Simulation summary

Crystal & Symmetry & Method & Cell volume V [Å³] & Number of formula units Z & Volume per atom [Å³] \\
\hline
Re2AlB & Cmcm & DFT-r2SCAN & 190.7 & 4 & 11.92 \\